Computed values

## Sr2TaN3 (C2/c)
r²SCAN results
energy cost of the most favourable interchange of two atoms of different species: 3.91 eV

## ScCuSb (P63mc), elements: metals
PBEsol results
remark: another defect is cheaper
energy cost of the most favourable interchange of two atoms of different species: 2.77 eV

## ScNbGa (P4/nmm)
r²SCAN results
energy cost of the most favourable interchange of two atoms of different species: 1.41 eV